{"formula": "NaAsP2O7", "sg": "P1", "case": "gap: HSE06, wavelength: 589, thickness: 500", "xc": "r²SCAN with independent particles and HSE06's gap, at 589 nm", "refractive index n at 589 nm (below the direct band gap)": 1.74, "birefringence Δn at 589 nm for a photon energy below the direct gap": 0.043}